Calculated properties

## CdHgSe2 in P-4m2
PBEsol results
cell volume V: 114.1 Å³
number of formula units Z: 1
volume per atom: 28.53 Å³

## AlGaSe5 in I-4
PBEsol results
volume of the conventional unit cell: 332.6 Å³
number of formula units Z: 2

## Hf2TiN3 in I4/mmm
MACE-MPA-0 (machine-learned potential) results
cell volume V (Z = 2): 133.3 Å³

## Ba9As4S15 in R3m
r2SCAN+rVV10 results
conventional cell volume (hexagonal axes): 2481 Å³
number of formula units Z: 3
volume per atom: 29.53 Å³

## In2Ga2P3Bi in Cmm2
MS1 results
volume of the unit cell: 412.5 Å³
number of atoms in the cell: 16
volume per atom: 25.78 Å³

## ordered Sr0.2Ca0.8O in R-3m
r2SCAN results
unit cell volume (hexagonal axes): 432.9 Å³
number of atoms in the cell: 30

## SrMg6In2 in P4/mmm
vdW-DF3-opt2 results
unit cell volume: 230.5 Å³
number of formula units Z: 1
volume per atom: 25.61 Å³

## Ge2SeTe in Cm
LDA results
unit-cell volume: 186.0 Å³
number of formula units Z: 2

## Hf7SiO16 in P1
r2SCAN results
unit cell volume: 538.6 Å³
number of formula units Z: 2
volume per atom: 11.22 Å³

## ZrNbCu in P4/nmm
r2SCAN results
unit cell volume: 105.0 Å³
number of formula units Z: 2
volume per atom: 17.50 Å³

## BaSrBiCl in Cm
r2SCAN results
unit-cell volume: 307.6 Å³
number of atoms in the cell: 8
volume per atom: 38.45 Å³

## KNbS2 in P-6m2
PBEsol results
conventional cell volume: 77.95 Å³
number of formula units Z: 1

## Pd5PbGa in R3m
PBEsol results
cell volume V (hexagonal axes, 21 atoms): 342.9 Å³
volume per atom: 16.33 Å³

## BiSbSe3 in P-1
MACE-MPA-0 (machine-learned potential) results
cell volume: 639.9 Å³
number of atoms in the cell: 20

## ordered Ta0.5Nb0.5W5 in P-1
r2SCAN results
unit-cell volume: 194.3 Å³
number of atoms in the cell: 12
volume per atom: 16.19 Å³

## MnCoNi2 in Pmmm
PBEsol results
unit cell volume: 42.61 Å³
number of formula units Z: 1
volume per atom: 10.65 Å³

## Ti3V2Hf3 in Immm
r2SCAN results
volume of the conventional unit cell: 287.7 Å³
number of atoms in the cell: 16
volume per atom: 17.98 Å³

## ordered ZnSe0.75Te0.25 in P3m1
SevenNet-0+D3(BJ) (machine-learned potential) results
unit cell volume: 192.5 Å³
number of atoms in the cell: 8

## RbLiTeF6 in P312
PET-MAD-S 1.6 (machine-learned potential) results
unit-cell volume (9 atoms): 160.0 Å³

## Ti3Sn in P4/mmm
AM05 results
unit-cell volume (4 atoms): 69.38 Å³
volume per atom: 17.34 Å³

## L12 Ni3In
HSE06 results
unit cell volume (4 atoms): 51.69 Å³

## Ti5CuSb2 in I4/mcm
PBE results
unit cell volume: 561.6 Å³
number of atoms in the cell: 32

## Heusler Ni2HfGa
B3LYP results
unit cell volume (Z = 4): 228.5 Å³

## GdAg2Zn3 in P6/mmm
r2SCAN results
unit cell volume (Z = 1): 108.7 Å³